Simulation summary

| formula | space group | method | result |
|---|---|---|---|
| antiperovskite Mn₃PdN | Pm3̄m | r2SCAN | free-carrier plasma frequency 3.06 eV; r.m.s. Fermi speed 3.38 ×10⁵ m/s; product of resistivity and mean free path 18.9 ×10⁻¹⁶ Ω m² |
| AgAu₆Zn₃ | P2₁/m | r2SCAN | free-carrier plasma frequency 7.13 eV; r.m.s. Fermi speed 11.2 ×10⁵ m/s; product of resistivity and mean free path 11.3 ×10⁻¹⁶ Ω m²; lowest free-carrier plasma energy 6.74 eV; ħω_p (max) 7.55 eV; best-axis ρλ 10.2 ×10⁻¹⁶ Ω m² |